Computed values

Calculations on Cs5LiSb2 (P63/mmc) with PBE yield an E_form of -0.42 eV per atom.
With HSE06+D3(BJ), we obtain for Al3PAs2 (P3m1) (-1% biaxial strain in the (10-10) plane) a computed direct band gap of 2.978 eV.
Calculations on CaSnO3 (R3c) with r2SCAN+rVV10 yield a net magnetization of 0.00 Bohr magnetons per atom.
With r2SCAN, we obtain for FrUTaO6 (Pnma) a bulk modulus B_0 of 83 GPa.